| formula | system | functional | surface energy [J/m²] |
|---|---|---|---|
| PdRhO₂ delafossite | (10-11) surface plane, terminated by half a layer of Rh over O | r2SCAN | 1.62 |